Computed values

Compound & Symmetry & Theory & Result \\
\hline
Mn$_{2}$Ga$_{3}$ & P$\bar{3}$m1 & r²SCAN & conventional cell volume 80.20 Å³; number of atoms in the cell 5; volume per atom 16.04 Å³ \\
L12 Fe$_{3}$Pt & Pm$\bar{3}$m & PET-OMat-S (machine-learned potential) & conventional cell volume (Z = 1) 52.23 Å³ \\
YAu$_{4}$Ge$_{2}$ & Cmmm & r²SCAN & conventional cell volume (Z = 2) 269.8 Å³; volume per atom 19.27 Å³ \\
SnGe2SSe5 & Cm & rev-vdW-DF2 & conventional cell volume 426.2 Å³; number of formula units Z 2 \\